Crystal & Space group & Functional & Remark & Result \\
\hline
Y2CoVN4 & C2 & r²SCAN & - & cell volume V 203.4 Å³; number of atoms in the cell 16; volume per atom 12.71 Å³ \\
orthorhombic lanthanum rhodate (LaRhO₃) & #62 & r²SCAN & - & cell volume V 250.6 Å³; number of formula units Z 4 \\
cubic thallium titanium oxide (Tl₂Ti₂O₇) & #227 & r²SCAN+rVV10 & - & cell volume V (Z = 8) 1032 Å³ \\
tetragonal NbAu intermetallic & #123 & PBEsol & - & cell volume V (2 atoms) 33.79 Å³ \\
rhombohedral yttrium scandium aluminum nitride (YScAl₂N₄) & #160 & r²SCAN & - & cell volume V (hexagonal axes, 24 atoms) 254.5 Å³ \\
Zn4Si2O7(OH)2·H2O & Imm2 & r²SCAN+rVV10 & - & cell volume V (40 atoms) 454.4 Å³; volume per atom 11.36 Å³ \\
tetragonal scandium hafnium phosphide (ScHfP₂) & #123 & r²SCAN & - & cell volume V 72.60 Å³; number of atoms in the cell 4 \\
monoclinic Nb₃Co₃SnGeSi₂ & #6 & PBEsol & - & cell volume V (Z = 1) 152.1 Å³; volume per atom 15.21 Å³ \\
tetragonal Y₂Ti₂GeSi & #99 & r²SCAN & - & cell volume V 125.3 Å³; number of atoms in the cell 6 \\
rock-salt LaS & Fm-3m & PBEsol & - & cell volume V (8 atoms) 195.5 Å³; volume per atom 24.43 Å³ \\
monoclinic Ni₂AuZn intermetallic & #12 & HISS & doubtful & cell volume V 110.2 Å³; number of atoms in the cell 8 \\
Heusler TiRu₂Al & - & r²SCAN & - & cell volume V 221.7 Å³; number of formula units Z 4 \\